rhombohedral ZrZnO3 (R3m) by r²SCAN → computed band gap E_g 3.78 eV
monoclinic MoMgCa2O6 (P2_1/c), (10-1)-oriented surface, O termination above O and O, from the bulk band edges by HSE → VBM depth below vacuum 7.76 eV